{"formula": "Al2B4N5P", "sg": "P3m1", "xc": "PBE+D3(BJ)", "unit cell volume (Z = 1) [Å³]": 111.8}